First-principles data

La4O4TeS (Cmmm); SevenNet-0 (machine-learned potential); unit-cell volume (20 atoms): 426.6 Å³
rhombohedral terbium yttrium silicide (TbY2Si6) (No. 166); PET-OMat-S (machine-learned potential) (remark: not the ground state); unit-cell volume (hexagonal axes, 27 atoms): 517.7 Å³